Simulation summary

According to r²SCAN with spin–orbit coupling, holes in Ba2Ga2SiO7 [P21] (remark: The holes are so heavy that they may hop rather than move in bands, which the calculation assumes) has a Seebeck coefficient S at T = 600 K and doping concentration 1e+18 cm⁻³ of 771 uV/K, a Seebeck coefficient S at T = 600 K and doping concentration 1e+19 cm⁻³ of 572 uV/K, a Seebeck coefficient S at T = 600 K and doping concentration 1e+20 cm⁻³ of 373 uV/K and a Seebeck coefficient S at T = 600 K and doping concentration 1e+21 cm⁻³ of 167 uV/K.
According to HSE06 with spin–orbit coupling, negative charge carriers (e⁻) in SnGe2F8 [C2/m] has a Seebeck coefficient S at T = 600 K and doping concentration 1e+18 cm⁻³ of -703 uV/K, a Seebeck coefficient S at T = 600 K and doping concentration 1e+19 cm⁻³ of -504 uV/K, a Seebeck coefficient S at T = 600 K and doping concentration 1e+20 cm⁻³ of -306 uV/K and a Seebeck coefficient S at T = 600 K and doping concentration 1e+21 cm⁻³ of -115 uV/K.
At the r²SCAN with spin–orbit coupling level, negative charge carriers (e⁻) in scheelite-type silver pertechnetate shows a Seebeck coefficient S at T = 600 K and doping concentration 1e+18 cm⁻³ of -674 uV/K, a Seebeck coefficient S at T = 600 K and doping concentration 1e+19 cm⁻³ of -475 uV/K, a Seebeck coefficient S at T = 600 K and doping concentration 1e+20 cm⁻³ of -280 uV/K and a Seebeck coefficient S at T = 600 K and doping concentration 1e+21 cm⁻³ of -102 uV/K.
According to r²SCAN with spin–orbit coupling, electrons in SrGa2Te4 [Cccm] (remark: The undoped crystal's own electrons and holes change the coefficient by 10 μV/K or more up to 10¹⁸ per cm³ at 600 K and up to 10¹⁹ at 900 K, and the second set's often at heavier doping and lower temperature too. Those values hang on the gap, and on giving electrons and holes the same relaxation time. r2SCAN usually makes a gap too narrow. HSE06 gives these bands a gap of 0.85 eV) has a Seebeck coefficient S at T = 600 K and doping concentration 1e+18 cm⁻³ of -386 uV/K, a Seebeck coefficient S at T = 600 K and doping concentration 1e+19 cm⁻³ of -211 uV/K and a Seebeck coefficient S at T = 600 K and doping concentration 1e+20 cm⁻³ of -69 uV/K.
According to r²SCAN with spin–orbit coupling, holes in Li3Ba2NbN4 [C2/c] has a Seebeck coefficient S at T = 600 K and doping concentration 1e+18 cm⁻³ of 803 uV/K, a Seebeck coefficient S at T = 600 K and doping concentration 1e+19 cm⁻³ of 604 uV/K, a Seebeck coefficient S at T = 600 K and doping concentration 1e+20 cm⁻³ of 406 uV/K and a Seebeck coefficient S at T = 600 K and doping concentration 1e+21 cm⁻³ of 209 uV/K.
According to r²SCAN with spin–orbit coupling, holes in Ba2ZnSbP [P21/m] (remark: The undoped crystal's own electrons and holes change the coefficient by 10 μV/K or more up to 10¹⁸ per cm³ at 600 K and up to 10¹⁹ at 900 K, and the second set's often at heavier doping and lower temperature too. Those values hang on the gap, and on giving electrons and holes the same relaxation time. r2SCAN usually makes a gap too narrow. HSE06 gives these bands a gap of 0.92 eV) has a Seebeck coefficient S at T = 600 K and doping concentration 1e+18 cm⁻³ of 477 uV/K, a Seebeck coefficient S at T = 600 K and doping concentration 1e+19 cm⁻³ of 298 uV/K and a Seebeck coefficient S at T = 600 K and doping concentration 1e+20 cm⁻³ of 129 uV/K.
At the HSE06 with spin–orbit coupling level, negative charge carriers (e⁻) in half-Heusler MgCuSb shows a Seebeck coefficient S at T = 600 K and doping concentration 1e+18 cm⁻³ of -1 uV/K, a Seebeck coefficient S at T = 600 K and doping concentration 1e+19 cm⁻³ of -1 uV/K, a Seebeck coefficient S at T = 600 K and doping concentration 1e+20 cm⁻³ of -4 uV/K and a Seebeck coefficient S at T = 600 K and doping concentration 1e+21 cm⁻³ of -21 uV/K.
According to HSE06 with spin–orbit coupling, negative charge carriers (e⁻) in BaCaGeS4 [P21/m] has a Seebeck coefficient S at T = 600 K and doping concentration 1e+18 cm⁻³ of -600 uV/K, a Seebeck coefficient S at T = 600 K and doping concentration 1e+19 cm⁻³ of -404 uV/K, a Seebeck coefficient S at T = 600 K and doping concentration 1e+20 cm⁻³ of -225 uV/K and a Seebeck coefficient S at T = 600 K and doping concentration 1e+21 cm⁻³ of -100 uV/K.